First-principles data

DFT (r2SCAN) gives Sr8S2TeSe5 (#71) a cell volume of 988.5 Å³ and a number of formula units Z of 2.

SevenNet-0 (machine-learned potential) predicts that TlInBi2F8 (thallium indium bismuth fluoride) (#8) has a cell volume of 541.4 Å³ and a number of formula units Z of 2.